Rb4FeSbCl12 in P4/mmm; r2SCAN+U+rVV10; volume of the unit cell 490.9 Å³; number of formula units Z 1
D019 YAl₃; HSE06; volume of the unit cell (Z = 2) 156.7 Å³
MgTeCl₆ in C2/m; r2SCAN+rVV10; volume of the unit cell (16 atoms) 407.4 Å³; volume per atom 25.46 Å³
NiAg₅In₄ in C2/m; r2SCAN; volume of the unit cell (Z = 2) 410.3 Å³
Zr₅SnN₆ in C2/m; PET-OMat-S (machine-learned potential); volume of the unit cell (Z = 2) 307.4 Å³
Mg₂MoN₃ in C2/m; r2SCAN; volume of the unit cell (Z = 4) 241.9 Å³
NbMo₆Cr in Cmmm; r2SCAN; volume of the unit cell (Z = 2) 246.8 Å³; volume per atom 15.42 Å³
Hf2BeSi in P21/m; r2SCAN; volume of the unit cell (8 atoms) 129.6 Å³
melonite (NiTe₂); PBE0; volume of the unit cell (3 atoms) 69.03 Å³
Sr₄Cu₄AsPBi₂ in P-6m2; r2SCAN; volume of the unit cell 297.0 Å³; number of formula units Z 1; volume per atom 24.75 Å³
Ni₂Cu₃Ag₃Al₂ in Pm; MACE-MPA-0 (machine-learned potential); volume of the unit cell 142.6 Å³; number of atoms in the cell 10
Sr₃SbSe₄ in I4/mmm; r2SCAN+rVV10; volume of the unit cell 472.5 Å³; number of formula units Z 2; volume per atom 29.53 Å³